Simulation summary

* rhombohedral cobaltic oxide (R-3c): r²SCAN mass per unit volume 6.54 g cm⁻³, energy above the lowest-energy combination of other phases -39 meV atom⁻¹, atomisation energy per atom 4.92 eV/atom; vs experiment: Co2O3 (hexagonal): density = 5.18 g/cm³